First-principles data

* hexagonal Ag2Pd6Ge (space group No. 189): r2SCAN atomic volume 15.5 Å^3/atom